{"formula": "rhombohedral Ti3NiS6", "sg": "R-3, No. 148", "xc": "r2SCAN meta-GGA", "largest atomic magnetic moment [Bohr magnetons]": 0.94, "magnetization [T]": 0.02, "absolute spin polarisation at the Fermi level [%]": 57, "lowest energy among non-FM spin configurations, referenced to FM [meV per magnetic atom]": 13}
{"formula": "Na3Fe4O8", "sg": "R-3m", "xc": "r²SCAN+U", "remark": "the magnetic order is undecided", "largest atomic magnetic moment [Bohr magnetons]": 4.01, "magnetization [T]": 0.76, "absolute spin polarisation at the Fermi level [%]": 100, "lowest energy among non-FM spin configurations, referenced to FM [meV per magnetic atom]": -17}
{"formula": "hexagonal PdScSm", "sg": "P-62m, No. 189", "xc": "r2SCAN meta-GGA", "remark": "4f moments left out", "largest atomic magnetic moment [Bohr magnetons]": 0.13, "magnetization [T]": 0.07, "absolute spin polarisation at the Fermi level [%]": 4}
{"formula": "monoclinic CuMn2Sb2O10H4", "sg": "P21/c, No. 14", "xc": "PBE0", "largest atomic magnetic moment [Bohr magnetons]": 4.21, "magnetization [T]": 0.00, "lowest energy among non-FM spin configurations, referenced to FM [meV per magnetic atom]": -14}
{"formula": "Fe3(PO4)2F2", "sg": "C2", "xc": "r²SCAN+U", "largest atomic magnetic moment [Bohr magnetons]": 3.96, "magnetization [T]": 0.00, "lowest energy among non-FM spin configurations, referenced to FM [meV per magnetic atom]": -26}
{"formula": "trigonal CrBe3LiS5", "sg": "P3m1, No. 156", "xc": "DFT (PBE)", "largest atomic magnetic moment [Bohr magnetons]": 2.51, "magnetization [T]": 0.00, "lowest energy among non-FM spin configurations, referenced to FM [meV per magnetic atom]": -55}
{"formula": "alpha-Al3Ce", "sg": "P63/mmc, No. 194", "xc": "DFT (PBE)", "largest atomic magnetic moment [Bohr magnetons]": 0.45, "magnetization [T]": 0.07, "absolute spin polarisation at the Fermi level [%]": 56, "lowest energy among non-FM spin configurations, referenced to FM [meV per magnetic atom]": 6, "lab value": "ordered moment = 0.3 μB (for Ce)"}
{"formula": "triclinic IrCo3Sr4O12", "sg": "P1, No. 1", "xc": "r²SCAN+U", "largest atomic magnetic moment [Bohr magnetons]": 2.81, "magnetization [T]": 0.00, "lowest energy among non-FM spin configurations, referenced to FM [meV per magnetic atom]": -17}